δ-NbN(100)/boron subarsenide (10-11) stack by r2SCAN+rVV10 => minimum interfacial distance 2.43 Å, interface dipole potential step ΔV -2.44 eV
ZrCuSi (I4/mmm) by r²SCAN => absolute value of the nuclear quadrupole coupling constant of copper 9.50 MHz, highest zero-field quadrupole resonance frequency of the Cu nuclei 4.86 MHz, EFG Vzz (Si) 1.67 ×10²¹ V/m², Si quadrupolar asymmetry parameter ηQ 0.00
cubic IrMn4W (F-43m, cubic) by r²SCAN => largest magnetic moment from the spin density integrated over an atomic sphere 2.29 μ_B, average spin splitting in the highest 1 eV of occupied states 0.166 eV, avg. spin splitting (CBM to CBM + 1 eV) 0.17 eV, highest degree of spin polarisation of an electric current 27 %, energy difference E_non-AM − EAM between the most stable non-altermagnetic and altermagnetic orders 11 meV per magnetic atom
cubic NbO6ScYb2 (Fm-3m, cubic) by r²SCAN => average volume of ytterbium atoms by Bader partitioning 15.8 Å^3, average volume of scandium atoms by Bader partitioning 7.6 Å^3, average volume of niobium atoms by Bader partitioning 8.5 Å^3, average volume of oxygen atoms by Bader partitioning 13.4 Å^3
Fr2ThPo3 (C2/m) by r2SCAN+rVV10 => average volume of francium atoms by Bader partitioning 47.1 Å^3, average volume of thorium atoms by Bader partitioning 26.5 Å^3, average volume of polonium atoms by Bader partitioning 57.5 Å^3
sulvanite-type Cu3VTe4 (P-43m), electrons by r2SCAN with spin–orbit coupling (remark: The undoped crystal's own electrons and holes change the coefficient by 10 μV/K or more up to 10¹⁹ per cm³ at 600 K and up to 10²⁰ at 900 K, and the second set's often at heavier doping and lower temperature too. Those values, of which some even have their sign reversed, hang on the gap, and on giving electrons and holes the same relaxation time. r2SCAN usually makes a gap too narrow. HSE06 gives these bands a gap of 1.00 eV) => max. power factor/τ (T = 300 K) 28 ×10¹⁰ W/(m K² s), max. power factor/τ (T = 600 K) 44 ×10¹⁰ W/(m K² s), max. power factor/τ (T = 900 K) 52 ×10¹⁰ W/(m K² s)
tetragonal AsGa4Sb3 (I-42m, tetragonal), manganese substituting for gallium, at the chemical potential limit most favorable to the defect by r2SCAN+rVV10 with HSE06 band edges => charge-state -2 formation energy (EF at the VB maximum) 2.79 eV
orthorhombic CeNiSn2 (Cmcm, orthorhombic) by r²SCAN => cell volume per atom 23 Å³/atom
tetragonal CoNbO6Ra2 (I4/mmm, tetragonal) by r2SCAN+U => NN Co–O separation 1.89 Å, NN Nb–O separation 1.98 Å, NN Ra–O separation 2.89 Å
tetragonal Ag2BeSe4Sn (I-4, tetragonal), at T = 300 K by r2SCAN+rVV10 => phonon thermal conductivity 0.70 W/m-K, isotopically pure lattice thermal conductivity 0.71 W/m-K, lattice thermal conductivity at a grain size of 100 nm 0.59 W/m-K, thermal diffusivity of the lattice 0.44 mm²/s, CV 1.59 MJ/(m³ K), Cv-weighted anharmonic phonon linewidth as % of frequency 4.6
tetragonal AuIn2Zr (P4/mmm, tetragonal) by r²SCAN => cell volume per atom 21 Å³/atom
LaCoB3O7 (Cmme), (221) surface, ending in 2 O over B, from the bulk band edges by HSE => surface EA 2.5 eV
trigonal Au3NV2 (0001) surface (P-3m1, trigonal) by GGA-PBEsol => surface energy γ 1.0 J/m2
cubic CrGaMnW (F-43m, cubic) by HSE => theoretical band gap 0.0 eV
tetragonal BiIn4Se3 (I4/mmm, tetragonal), at the lattice parameters of In4BiTe3 by r²SCAN => average nearest-neighbor distance 3.075 Å, average distance from the Se site to its 6 nearest neighbors 3.105 Å
rhombohedral AgO3Ta (R-3c, rhombohedral), fluorine substituting for oxygen by r2SCAN with HSE06 band edges (remark: further charges may be stable) => transition level ε(+/0) measured from the VBM 3.37 eV, transition level ε(+/0) measured down from the CBM 0.00 eV
tetragonal AgAlBr4 (P-42c, tetragonal) by r2SCAN+rVV10 => average volume of silver atoms by Bader partitioning 24.5 Å^3, average volume of aluminum atoms by Bader partitioning 5.4 Å^3, average volume of bromine atoms by Bader partitioning 40.1 Å^3
orthorhombic Co2Fe (Cmcm, orthorhombic) by r²SCAN => width of the hyperbolic region 0.00 eV, mean imaginary part of the interband dielectric function from 800 to 2500 nm 18
orthorhombic Mo2Nb (Fmmm, orthorhombic) by r²SCAN => shortest Mo–Mo distance 2.69 Å, shortest Nb–Nb distance 2.78 Å
hexagonal AsC2Sc4Sn (P-6m2, hexagonal) by r²SCAN => Fermi-level DOS projected onto Sc 3d orbitals (per eV per Sc atom) 0.18, Fermi-level DOS projected onto Sn 5s orbitals (per eV per Sn atom) 0.031, Fermi-level DOS projected onto Sn 5p orbitals (per eV per Sn atom) 0.27, Fermi-level DOS projected onto C 2p orbitals (per eV per C atom) 0.024, Fermi-level DOS projected onto As 4s orbitals (per eV per As atom) 0.006, Fermi-level DOS projected onto As 4p orbitals (per eV per As atom) 0.44
tetragonal BiSe5Sn4 (I4, tetragonal) by r2SCAN+rVV10 => optical absorption per unit volume of a small spherical particle in water between 400 and 700 nm 10 μm²/μm³, optical absorption per unit volume of a small spherical particle in water between 700 and 1350 nm 3.3 μm²/μm³
orthorhombic Ag2Mg5Sr (Immm, orthorhombic) by r²SCAN => EFG Vzz (Sr) 4.82 ×10²¹ V/m², Sr quadrupolar asymmetry parameter ηQ 0.03, absolute value of the nuclear quadrupole coupling constant of strontium 35.6 MHz, highest zero-field quadrupole resonance frequency of the Sr nuclei 5.93 MHz, EFG Vzz (Ag) -2.60 ×10²¹ V/m², Ag quadrupolar asymmetry parameter ηQ 0.27
LaCu2BiS4 (P2/m) by vdW-DF-cx => theoretical minimum vertical band gap 0.384 eV
monoclinic B2MgO16S4 (C2/c, monoclinic) by HSE => theoretical smallest valence-to-conduction band separation at the same k-point 8.51 eV, theoretical Eg (with SOC) 8.51 eV
monoclinic InNb3Te3 (P21/m, monoclinic) by r2SCAN+rVV10 => plasma frequency 1.40 eV, Fermi-surface rms average of vF 2.27 ×10⁵ m/s, electrical resistivity times electron MFP 63.3 ×10⁻¹⁶ Ω m², ħω_p,min 0.94 eV, maximum plasma frequency 1.87 eV, resistivity–mean free path product along the best axis 38.2 ×10⁻¹⁶ Ω m²
KSi (P-43n), at 300 K by r²SCAN => upper cut-off frequency enclosing 50% of the integrated spectral thermal conductivity κ(ω) 27 cm⁻¹, upper cut-off frequency enclosing 90% of the integrated spectral thermal conductivity κ(ω) 58 cm⁻¹
hexagonal AsBa (P-62m, hexagonal) by r2SCAN+rVV10 shifted to the HSE06 gap => refractive index perpendicular to the c axis at 589 nm 2.74, nc(589 nm) 3.48
trigonal Mg2SeTe (P3m1, trigonal), tellurium on the selenium site, at the chemical potential limit most favorable to the defect by r2SCAN+rVV10 with HSE06 band edges (remark: Its formation energy is below zero at every Fermi level, so either the crystal takes up this defect in bulk, or a competing phase that would limit it isn't listed) => charge-state 0 formation energy (EF at the VB maximum) -0.14 eV
tetragonal AgIn2MnSe4 (I-42m, tetragonal) by v2-sregTM => net spin moment 0.5 μB/atom
orthorhombic Ga2Mo (Fddd, orthorhombic) by r²SCAN => formation energy from the elements -0.1 eV per atom
interface between titanium disilicide and gallium phosphide (110) by r²SCAN => specific interface energy γi 1.38 J/m2
olivine-type LiMgO4P by r²SCAN => 11 component of the elastic stiffness tensor in Voigt notation 175 GPa, 12 component of the elastic stiffness tensor in Voigt notation 59.1 GPa, 13 component of the elastic stiffness tensor in Voigt notation 50.9 GPa, 22 component of the elastic stiffness tensor in Voigt notation 186 GPa, 23 component of the elastic stiffness tensor in Voigt notation 38.6 GPa, 33 component of the elastic stiffness tensor in Voigt notation 219 GPa